Ti3MoPd2 (P-3m1)
functional: PBEsol
unit cell volume: 181.5 Å³
number of atoms in the cell: 12

orthorhombic FeLaSi₂ (#63)
functional: r²SCAN
unit cell volume: 297.6 Å³
number of atoms in the cell: 16
volume per atom: 18.60 Å³

triclinic HOTl (#2)
functional: rev-vdW-DF2
unit cell volume (Z = 2): 102.8 Å³

pyrite-type GeO₂
functional: SCAN+rVV10
unit cell volume (12 atoms): 103.2 Å³

tetragonal AgGaS₂
functional: r²SCAN
unit cell volume: 343.8 Å³
number of formula units Z: 4

tetragonal Ge₂Ni₆P (#139)
functional: r²SCAN
unit cell volume: 228.2 Å³
number of atoms in the cell: 18

triclinic ordered BaSe₀.₇₅S₁.₂₅ (#1)
functional: MACE-MPA-0 (machine-learned potential)
unit cell volume: 385.7 Å³
number of atoms in the cell: 12

tetragonal CoCuNi₂ (#139)
functional: r²SCAN
unit cell volume (Z = 2): 86.84 Å³

orthorhombic AgGaS₄Zn₂ (#42)
functional: r²SCAN
unit cell volume (Z = 4): 655.1 Å³

niningerite (MgS)
functional: MACE-MPA-0 (machine-learned potential)
unit cell volume (8 atoms): 141.8 Å³

monoclinic PtSb₄Zr₂ (#11)
functional: r2SCAN+rVV10
unit cell volume (56 atoms): 1277 Å³

L21 NbNi₂Sn
functional: r²SCAN
unit cell volume: 232.5 Å³
number of atoms in the cell: 16
volume per atom: 14.53 Å³